{"formula": "WZr4C5", "sg": "R-3m", "xc": "PBE", "volume of the conventional unit cell (hexagonal axes, 30 atoms) [Å³]": 370.4}
{"formula": "AuGe2", "sg": "C2/c, No. 15", "xc": "r2SCAN", "cell volume V [Å³]": 223.1, "number of formula units Z": 4, "volume per atom [Å³]": 18.59}
{"formula": "3R-tungsten(IV) sulfide", "xc": "LDA", "unit-cell volume (hexagonal axes) [Å³]": 154.0, "number of formula units Z": 3}
{"formula": "Co3RhN", "sg": "Pm-3m, No. 221", "xc": "r2SCAN", "unit cell volume (5 atoms) [Å³]": 53.25, "volume per atom [Å³]": 10.65}
{"formula": "wurtzite indium monoantimonide", "sg": "P6_3mc, No. 186", "xc": "TPSS", "cell volume [Å³]": 143.8, "number of atoms in the cell": 4}
{"formula": "RbAlC2O6", "sg": "R-3, No. 148", "xc": "PET-OMat-S (machine-learned potential)", "volume of the conventional unit cell (hexagonal axes, Z = 3) [Å³]": 378.9, "volume per atom [Å³]": 12.63}
{"formula": "La2Fe2Al", "sg": "P4/mbm, No. 127", "xc": "r2SCAN", "volume of the conventional unit cell [Å³]": 224.2, "number of atoms in the cell": 10}
{"formula": "NaTl3Br4", "sg": "Cmmm, No. 65", "xc": "r2SCAN", "cell volume [Å³]": 556.5, "number of atoms in the cell": 16}
{"formula": "KGd(CO3)2", "sg": "C2/c, No. 15", "xc": "r2SCAN", "volume of the unit cell [Å³]": 534.0, "number of atoms in the cell": 40, "volume per atom [Å³]": 13.35}
{"formula": "Al3InN4", "sg": "Pm-3m, No. 221", "xc": "PBEsol", "cell volume V [Å³]": 76.79, "number of atoms in the cell": 8, "volume per atom [Å³]": 9.599}
{"formula": "Zn16Si16As16P15N", "sg": "C2", "xc": "r2SCANh", "cell volume [Å³]": 2527, "number of formula units Z": 2, "volume per atom [Å³]": 19.74}
{"formula": "K7CuO4", "sg": "Imm2, No. 44", "xc": "MACE-MPA-0 (machine-learned potential)", "remark": "doubtful: it relaxed to a cell whose proportions differ from the given one's by over 8%", "cell volume (Z = 2) [Å³]": 589.6}
{"formula": "Mg3SeTe2", "sg": "P3m1, No. 156", "xc": "r2SCAN+D4", "unit cell volume (Z = 1) [Å³]": 184.4}
{"formula": "Zr4SeS3", "sg": "I4mm, No. 107", "xc": "r2SCAN", "unit-cell volume [Å³]": 299.9, "number of formula units Z": 2}
{"formula": "La5SbP4", "sg": "C2/m", "xc": "r2SCAN+rVV10", "volume of the unit cell (20 atoms) [Å³]": 580.4}
{"formula": "Nb5Mo4Pd", "sg": "P4/mmm, No. 123", "xc": "rev-vdW-DF2", "unit cell volume [Å³]": 166.3, "number of formula units Z": 1}